Simulation summary

According to r²SCAN, La8Ni2Sb5 (space group P1, #1) has a cell volume (15 atoms) of 460.1 Å³.
At the PET-OMat-S (machine-learned potential) level, Pb4ZnSe5 (space group I4/mmm) shows a unit cell volume of 573.0 Å³ and a number of formula units Z of 2.
At the r²SCAN level, SrPt2GaSi (space group P4/nmm, #129) shows a unit cell volume (10 atoms) of 190.3 Å³.
At the revPBE level, bromellite (beryllia) shows a unit cell volume (4 atoms) of 29.04 Å³.
At the HSE06 level, Cs6Li4MgAs28 (space group Fd-3m, #227) shows a unit cell volume of 14270 Å³ and a number of formula units Z of 8.
According to HSE06, La2NCl (space group R-3m, #166) has a unit cell volume (hexagonal axes) of 261.9 Å³ and a number of formula units Z of 3.
According to PET-OMat-S (machine-learned potential), ScRuGa (space group Imma, #74) has a unit cell volume of 201.3 Å³ and a number of atoms in the cell of 12.
At the rev-vdW-DF2 level, Heusler alloy TiRu2Ge shows a unit cell volume of 224.1 Å³, a number of formula units Z of 4 and a volume per atom of 14.01 Å³.
At the PBEsol level, Hf6MoCo5 (space group Immm) shows a unit cell volume (24 atoms) of 369.8 Å³.
According to r²SCAN, Sc6AsN5 (space group P31m, #157) has a unit-cell volume (12 atoms) of 189.8 Å³.
At the SevenNet-0 (machine-learned potential) level, gamma′-TaCo3 shows a unit-cell volume of 48.27 Å³, a number of atoms in the cell of 4 and a volume per atom of 12.07 Å³.
According to PBE+D3, BaSnO2S (space group P4/mmm, #123) has a unit cell volume (Z = 1) of 94.29 Å³ and a volume per atom of 18.86 Å³.
At the HSE06 level, BeAlBO4 (space group Pc, #7) shows a volume of the conventional unit cell (14 atoms) of 119.7 Å³ and a volume per atom of 8.550 Å³.
At the PBEsol level, Li3Sr2Cl7 (space group C2/m, #12) shows a unit cell volume (24 atoms) of 505.7 Å³ and a volume per atom of 21.07 Å³.
According to SevenNet-0+D3(BJ) (machine-learned potential), Ga4BAs2Sb3 (space group Imm2, #44) has a cell volume V (Z = 2) of 467.7 Å³.
At the rigid-ion Morse (force field) level, tetragonal germanium oxide shows a cell volume (Z = 2) of 56.42 Å³.
At the LDA level, VSi2 (space group Fm-3m) (remark: doubtful) shows a volume of the unit cell of 179.1 Å³, a number of formula units Z of 4 and a volume per atom of 14.92 Å³.
At the PBE level, Ag2ClBr (space group P4/mmm, #123) shows a unit cell volume (4 atoms) of 86.74 Å³.
At the r2SCAN+SOC level, B2AsSb (space group R3m, #160) shows a conventional cell volume (hexagonal axes) of 381.5 Å³, a number of atoms in the cell of 24 and a volume per atom of 15.89 Å³.
At the HISS level, V2NiSi2 (space group Immm) shows a conventional cell volume (Z = 2) of 121.7 Å³.
At the PBEsol level, BaSr2Ca3O6 (space group C2, #5) shows a cell volume V (Z = 2) of 449.8 Å³.
At the HSE06 level, RbLiMgO2 (space group C2/m, #12) shows a cell volume V of 279.1 Å³ and a number of formula units Z of 4.
At the LAK level, Rh2Cu3 (space group R-3m) shows a cell volume (hexagonal axes, Z = 3) of 215.4 Å³ and a volume per atom of 14.36 Å³.
At the SCAN+rVV10 level, W4Mo3 (space group R-3m, #166) shows a unit cell volume (hexagonal axes, 21 atoms) of 327.0 Å³.